Computed values

We ran r2SCAN+rVV10 on triclinic NH₄Te₂·NH₃ (P1) and found that its cell volume V (11 atoms) is 148.4 Å³.

When monoclinic actinium beryllium oxide Ac₂BeO₄ (P2₁/c) is calculated with HSE06, the unit-cell volume (Z = 4) is 382.2 Å³.